Calculated properties

With r2SCAN, we obtain for cubic AlRhNiHf (F-43m) a calculated electronic band gap of 0.00 eV. With r2SCAN+rVV10, we obtain for trigonal Ge2Sb2S5 (P-3m1) a net spin moment of 0.00 μB/atom. With r2SCAN+rVV10, we obtain for the (100) surface of C5H5CoN5O3 (P-1) (ending in half a plane of H over half a plane of N, C, H, C, half a plane of C, H, C, N, O, C, half a plane of N, half a plane of H and N) a direction-averaged surface stress (tensile positive) of 0.2 N/m. Calculations on hexagonal PdTaGe (P-62m) with r2SCAN yield a DOS near E_F (about ±0.2 eV) of 0.770 states/eV per atom.